Calculated properties

We ran r2SCAN on Fe₃Zn₂ (P1̄, triclinic) and found that its net magnetic moment μ is 1.56 Bohr magnetons per atom. When Mn₄GaC₂As (P6̄m2, hexagonal) is calculated with PBEsol, the net magnetic moment μ is 0.81 Bohr magnetons per atom. We ran r2SCAN on MgBeSe₂ (Pna2₁, orthorhombic) and found that its net magnetic moment μ is 0.00 Bohr magnetons per atom. We ran r2SCAN+U on Sr₄Ti₃VO₁₂ (I4/mmm, tetragonal) and found that its net magnetic moment μ is 0.00 Bohr magnetons per atom. When NaH (Fm3̄m, cubic) is calculated with r2SCANh, the net magnetic moment μ is 0.00 Bohr magnetons per atom. When Hf₄ZrTi₃ (Pmm2, orthorhombic) is calculated with r2SCAN, the net magnetic moment μ is 0.08 Bohr magnetons per atom. When NaAc₂FeO₆ (Fm3̄m, cubic) is calculated with HISS (remark: not the ground state), the net magnetic moment μ is 0.30 Bohr magnetons per atom. We ran r2SCAN on TiFe₄Pt (F4̄3m, cubic) and found that its net magnetic moment μ is 1.56 Bohr magnetons per atom. We ran r2SCAN on InTiIrO₆ (P4₂nm, tetragonal) and found that its net magnetic moment μ is 0.00 Bohr magnetons per atom. We ran r2SCAN+rVV10 on ZnBeS₂ (Pmc2₁, orthorhombic) and found that its net magnetic moment μ is 0.00 Bohr magnetons per atom. We ran r2SCAN on LiMgNi2Ga2 (P-3m1) and found that its net magnetic moment μ is 0.00 Bohr magnetons per atom. We ran PBEsol on Co₂FeZn (P4/mmm, tetragonal) and found that its net magnetic moment μ is 1.25 Bohr magnetons per atom. When Cu₂BeSnTe₄ (I4̄, tetragonal) is calculated with HSE06+D3, the net magnetic moment μ is 0.00 Bohr magnetons per atom. When V₄SiSe₄S₄ (F4̄3m, cubic) is calculated with r2SCAN, the net magnetic moment μ is 0.00 Bohr magnetons per atom. When CdZn₄O₅ (I4̄m2, tetragonal) is calculated with HSE06+D3, the net magnetic moment μ is 0.00 Bohr magnetons per atom. We ran vdW-DF2 on TiVO4 (Pmma) and found that its net magnetic moment μ is 0.16 Bohr magnetons per atom.